| Crystal | Space group | Functional | Result |
|---|---|---|---|
| ordered AgAlSe0.5S1.5 | C2 | r²SCAN+rVV10 | unit cell volume (16 atoms) 347.7 Å³ |
| lithiophilite (lithium manganese(II) phosphate) | - | revPBE | unit cell volume 320.6 Å³; number of atoms in the cell 28; volume per atom 11.45 Å³ |
| YbMgGe | Pnma | SevenNet-l3i5 (machine-learned potential) | unit cell volume 275.0 Å³; number of formula units Z 4; volume per atom 22.91 Å³ |
| TaMo5 | Cmmm | r²SCAN+SOC | unit cell volume (12 atoms) 191.8 Å³ |
| Li2ZnV3O8 | R3 | r²SCAN+U | unit cell volume (hexagonal axes) 422.9 Å³; number of atoms in the cell 42; volume per atom 10.07 Å³ |
| NaAlSnO4 | I-4 | DFT-PBEsol | unit cell volume 218.6 Å³; number of formula units Z 2 |
| WMoS3Se | P3m1 | PBE+D3(BJ) | unit cell volume 215.0 Å³; number of formula units Z 2 |
| magnesium germanium nitride | P63/mmc | OFR2 | unit cell volume 109.2 Å³; number of atoms in the cell 8 |
| TiNb3O8 | Immm | revPBE | unit cell volume 284.0 Å³; number of formula units Z 2; volume per atom 11.84 Å³ |
| CaB2TeO6 | P-1 | DFT-r2SCAN | unit cell volume 505.6 Å³; number of formula units Z 4; volume per atom 12.64 Å³ |
| GaSnNO4 | Pmn21 | r²SCAN+rVV10 | unit cell volume (Z = 10) 879.2 Å³; volume per atom 12.56 Å³ |
| ZrTi3O8 | Cmmm | MACE-MPA-0 (machine-learned potential) | unit cell volume 271.7 Å³; number of formula units Z 2; volume per atom 11.32 Å³ |
| Nb2O5 | P21212 | DFT-r2SCAN | unit cell volume 174.0 Å³; number of formula units Z 2 |
| SrPt3Zn2 | P6/mmm | DFT-r2SCAN | unit cell volume 108.8 Å³; number of formula units Z 1 |
| WN | P63mc | PET-OMat-S (machine-learned potential) | unit cell volume 47.79 Å³; number of atoms in the cell 4 |
| VNb | Cmmm | DFT (LDA) | unit cell volume (Z = 2) 59.55 Å³ |